Mn2Ga4O9 (space group Pbam) / PBE+U (remark: another spin order may be lower) / magnetic moment 8.00 μB per formula unit
Y5B (space group Pmmn) / r2SCAN (remark: the magnetic order is undecided) / magnetic moment 2.63 μB per formula unit
MnNiRhSn (space group I-4m2) / r2SCAN / magnetic moment 4.79 μB per formula unit
B2S2O9 (space group C2) / r2SCAN / magnetic moment 0.00 μB per formula unit
MgFeGe2O6 (space group C2/c) / r2SCAN+U / magnetic moment 0.00 μB per formula unit
LiCa3OsO6 (space group R-3c) / PBEsol (remark: in its own antiferromagnetic order) / magnetic moment 0.00 μB per formula unit
BaVSi3O9 (space group Cc) / r2SCAN / magnetic moment 0.99 μB per formula unit
MgCoO2 (space group P4/mmm) / r2SCAN (remark: not the ground state; doubtful: the run may have ended in a false, metastable or unconverged electronic or spin state) / magnetic moment 2.81 μB per formula unit
Fe2P-type palladium silicide / OFR2 / magnetic moment 0.00 μB per formula unit
GdHg6Sn (space group Fm-3m) / r2SCAN / magnetic moment 7.78 μB per formula unit
CdMn2Rh3 (space group P4/mmm) / LDA (remark: another spin order may be lower) / magnetic moment 7.61 μB per formula unit
La9Co2N9 (space group I4/mmm) / r2SCAN / magnetic moment 0.00 μB per formula unit